First-principles data

crystal & symmetry & theory & result \\
\hline
triclinic C$_{22}$H$_{24}$N$_2$O$_8$ & P$\bar{1}$ & r2SCAN+rVV10 & principal component of the electric field gradient at the nitrogen site -8.22 ×10²¹ V/m²; electric field gradient asymmetry η at the nitrogen nucleus 0.30; magnitude of C$_Q$(N) 4.06 MHz; N NQR frequency ν$_{NQR}$ (highest line) 3.35 MHz \\
monoclinic Cl$_6$HgRuTl & C2 & r2SCAN+rVV10 & principal component of the electric field gradient at the ruthenium site 15.1 ×10²¹ V/m²; electric field gradient asymmetry η at the ruthenium nucleus 0.55; magnitude of C$_Q$(Ru) 168 MHz; Ru NQR frequency ν$_{NQR}$ (highest line) 47.9 MHz \\
orthorhombic Hg$_3$Na$_2$S$_4$ & Pbca & DFT (r2SCAN) & principal component of the electric field gradient at the sodium site 0.67 ×10²¹ V/m²; electric field gradient asymmetry η at the sodium nucleus 0.13; magnitude of C$_Q$(Na) 1.67 MHz; Na NQR frequency ν$_{NQR}$ (highest line) 0.839 MHz \\
K3Li2F7 & P2/m & DFT (r2SCAN) & principal component of the electric field gradient at the lithium site -0.04 ×10²¹ V/m² \\
tetragonal GaIrPdTi & I$\bar{4}$m2 & DFT (r2SCAN) & principal component of the electric field gradient at the titanium site -1.14 ×10²¹ V/m²; electric field gradient asymmetry η at the titanium nucleus 0.00; magnitude of C$_Q$(Ti) 6.78 MHz; Ti NQR frequency ν$_{NQR}$ (highest line) 1.45 MHz; electric field gradient asymmetry η at the palladium nucleus 0.00 \\
monoclinic Cl$_7$SSb$_3$ & Cm & r2SCAN+rVV10 & principal component of the electric field gradient at the sulfur site -6.12 ×10²¹ V/m²; electric field gradient asymmetry η at the sulfur nucleus 0.82; magnitude of C$_Q$(S) 10.3 MHz; S NQR frequency ν$_{NQR}$ (highest line) 5.68 MHz \\
monoclinic BaO$_{15}$Pb$_4$Ti$_3$Zr$_2$ & Pm & DFT (r2SCAN) & principal component of the electric field gradient at the barium site 3.99 ×10²¹ V/m²; electric field gradient asymmetry η at the barium nucleus 0.33; magnitude of C$_Q$(Ba) 22.8 MHz; Ba NQR frequency ν$_{NQR}$ (highest line) 11.6 MHz \\
tetragonal CuNi$_5$Rh$_2$ & I4/mmm & DFT (r2SCAN) & principal component of the electric field gradient at the rhodium site -0.67 ×10²¹ V/m²; electric field gradient asymmetry η at the rhodium nucleus 0.00; principal component of the electric field gradient at the copper site 1.39 ×10²¹ V/m²; electric field gradient asymmetry η at the copper nucleus 0.00; magnitude of C$_Q$(Cu) 7.38 MHz; Cu NQR frequency ν$_{NQR}$ (highest line) 3.69 MHz \\
cubic SbSc$_3$Te$_3$ & I4$_1$32 & r2SCAN+rVV10 & principal component of the electric field gradient at the scandium site -1.27 ×10²¹ V/m²; electric field gradient asymmetry η at the scandium nucleus 0.26; magnitude of C$_Q$(Sc) 6.78 MHz; Sc NQR frequency ν$_{NQR}$ (highest line) 1.44 MHz; principal component of the electric field gradient at the antimony site 0.27 ×10²¹ V/m²; electric field gradient asymmetry η at the antimony nucleus 0.00 \\
MnInTiS3 & Cmcm & DFT (r2SCAN) & principal component of the electric field gradient at the manganese site -6.52 ×10²¹ V/m²; electric field gradient asymmetry η at the manganese nucleus 0.17; magnitude of C$_Q$(Mn) 52.0 MHz; Mn NQR frequency ν$_{NQR}$ (highest line) 15.5 MHz; principal component of the electric field gradient at the indium site -4.39 ×10²¹ V/m²; electric field gradient asymmetry η at the indium nucleus 0.21 \\
orthorhombic Ba$_4$O$_8$SbTl & Cmmm & DFT (r2SCAN) & principal component of the electric field gradient at the thallium site -36.3 ×10²¹ V/m²; electric field gradient asymmetry η at the thallium nucleus 0.02; principal component of the electric field gradient at the antimony site -0.118 ×10²¹ V/m²; electric field gradient asymmetry η at the antimony nucleus 0.47; magnitude of C$_Q$(Sb) 1.55 MHz; Sb NQR frequency ν$_{NQR}$ (highest line) 0.448 MHz \\
monoclinic Cl$_6$Na$_2$RbSc & C2 & r2SCAN+rVV10 & principal component of the electric field gradient at the rubidium site -3.28 ×10²¹ V/m²; electric field gradient asymmetry η at the rubidium nucleus 0.27; magnitude of C$_Q$(Rb) 10.6 MHz; Rb NQR frequency ν$_{NQR}$ (highest line) 5.37 MHz; principal component of the electric field gradient at the scandium site -0.103 ×10²¹ V/m²; electric field gradient asymmetry η at the scandium nucleus 0.04 \\
CoTi4S8 & C2/m & DFT (r2SCAN) & principal component of the electric field gradient at the cobalt site 2.35 ×10²¹ V/m²; electric field gradient asymmetry η at the cobalt nucleus 0.18; magnitude of C$_Q$(Co) 23.9 MHz; Co NQR frequency ν$_{NQR}$ (highest line) 5.10 MHz \\
monoclinic AsAuSe & P2$_1$/c & r2SCAN+rVV10 & principal component of the electric field gradient at the arsenic site 17.2 ×10²¹ V/m²; electric field gradient asymmetry η at the arsenic nucleus 0.59; magnitude of C$_Q$(As) 129 MHz; As NQR frequency ν$_{NQR}$ (highest line) 68.3 MHz; principal component of the electric field gradient at the selenium site -18.6 ×10²¹ V/m²; electric field gradient asymmetry η at the selenium nucleus 0.87 \\
hexagonal BaMnSe$_3$ & P6$_3$/mmc & r2SCAN+rVV10 & principal component of the electric field gradient at the barium site 8.63 ×10²¹ V/m²; electric field gradient asymmetry η at the barium nucleus 0.03; magnitude of C$_Q$(Ba) 49.3 MHz; Ba NQR frequency ν$_{NQR}$ (highest line) 24.6 MHz; principal component of the electric field gradient at the manganese site -0.84 ×10²¹ V/m² \\
orthorhombic BaHLi$_2$Sb & Cmcm & DFT (r2SCAN) & principal component of the electric field gradient at the lithium site 0.035 ×10²¹ V/m²; electric field gradient asymmetry η at the lithium nucleus 0.26; magnitude of C$_Q$(Li) 0.034 MHz; Li NQR frequency ν$_{NQR}$ (highest line) 0.017 MHz; principal component of the electric field gradient at the barium site 11.3 ×10²¹ V/m²; electric field gradient asymmetry η at the barium nucleus 0.89 \\